{"compound": "MnTiCl6", "space_group": "P-31m", "method": "r2SCAN+U+rVV10", "distance to the next valence band of its spin [eV]": 0.00}
{"compound": "Fe₃O₅B", "space_group": "P2/m", "method": "r2SCAN+U", "distance to the next valence band of its spin [eV]": 0.00}
{"compound": "PuEr₂Cs₃S₆", "space_group": "C2/m", "method": "r2SCAN+rVV10", "distance to the next valence band of its spin [eV]": 0.00, "distance to the valence top of the other spin [eV]": 1.43}
{"compound": "FeLi₂O₃", "space_group": "C2", "method": "r2SCAN+U", "distance to the next valence band of its spin [eV]": 0.00}